Calculated properties

Q: What does HSE give for Au2AgZn in Pm?
A: The theoretical band gap is 0.00 eV.